Simulation summary

rev-vdW-DF2 gives In2NbMoS4 (Pmm2) a formation energy from the elements of -0.9 eV atom⁻¹.
r2SCAN gives As2 Au2 Cs2 Zn1 (C2/m) a formation energy from the elements of -0.5 eV atom⁻¹.
r2SCAN gives C1 Pb1 Sc3 (Pm-3m) a formation energy from the elements of -0.8 eV atom⁻¹.
r2SCAN predicts that KHg2 (I41/amd) has a formation energy from the elements of -0.3 eV atom⁻¹. Experiment gives KHg2 (Imma) a formation enthalpy of -20 kcal/mol (298 K).
r2SCAN+rVV10 predicts that Cs1 Sb1 Se2 (P21/c) has a formation energy from the elements of -0.8 eV atom⁻¹.
PBEsol gives Cu1 Li1 Sb1 (P63mc) a formation energy from the elements of -0.3 eV atom⁻¹.
r2SCAN predicts that ordered K0.5Li0.5MgBi (P-3m1) has a formation energy from the elements of -0.5 eV atom⁻¹.
r2SCAN predicts that Pt7 Rb2 Yb2 (R-3m) has a formation energy from the elements of -0.7 eV atom⁻¹.
r2SCAN+rVV10 gives Cs2O (P-31m) a formation energy from the elements of -1.1 eV atom⁻¹. When Cs2O (R-3m) is measured, the formation enthalpy is -82.7 kcal/mol (298 K).
r2SCAN predicts that Ba2NdAlO5 (P21) has a formation energy from the elements of -3.2 eV atom⁻¹.
MACE-MPA-0 (machine-learned potential) predicts that W4S3Se4Te (Cm) (remark: doubtful: it includes the strain energy of another functional's geometry) has a formation energy from the elements of -0.6 eV atom⁻¹.
r2SCAN gives KYP2O6 (P-31c) a formation energy from the elements of -2.8 eV atom⁻¹.
r2SCAN gives Ag1 Br2 Cu1 (P-4m2) a formation energy from the elements of -0.4 eV atom⁻¹.
r2SCAN gives Cl3 Li5 O1 (Cmcm) (NM calculation) a formation energy from the elements of -2.0 eV atom⁻¹.
PBE gives Cs3Ni2Cl7 (I4/mmm) a formation energy from the elements of -1.3 eV atom⁻¹.
r2SCAN+rVV10 predicts that Cs1 In1 O6 Ti2 (P-1) has a formation energy from the elements of -2.8 eV atom⁻¹.